First-principles data

## TaSbO<sub>4</sub> (#33)
HSE06 results
total magnetic moment: 0.00 μB per formula unit

## CsCuVN2 (P-4m2)
LDA results
remark: doubtful
total magnetic moment: 0.00 μB per formula unit

## Sc<sub>2</sub>CSe (#227)
r2SCAN results
total magnetic moment: 0.00 μB per formula unit

## FePt2 (P63/mmc)
HSE06 results
total magnetic moment: 4.33 μB per formula unit

## CrPt (#123)
r2SCAN-L results
remark: not the ground state; doubtful
total magnetic moment: 1.16 μB per formula unit

## EuLa<sub>2</sub>O<sub>4</sub>I (#123)
r2SCAN results
remark: another spin order may be lower
total magnetic moment: 6.0 μB per formula unit

## CsRb<sub>2</sub>Co<sub>3</sub>F<sub>9</sub> (#5)
r2SCAN results
remark: another spin order may be lower
total magnetic moment: 9.0 μB per formula unit

## Mo3Fe3Sn2 (R-3m)
LAK results
remark: another spin order may be lower
total magnetic moment: 6.53 μB per formula unit

## In<sub>3</sub>Hf<sub>4</sub>N<sub>3</sub> (#166)
r2SCAN results
total magnetic moment: 0.00 μB per formula unit

## MnNi<sub>2</sub>O<sub>6</sub> (#162)
rVV10 results
total magnetic moment: 3.00 μB per formula unit

## AuIn<sub>11</sub>Si<sub>12</sub>Se<sub>36</sub> (#5)
r2SCAN+rVV10 results
total magnetic moment: 0.00 μB per formula unit

## FePt5Ga2 (Cmmm)
r2SCAN results
total magnetic moment: 0.00 μB per formula unit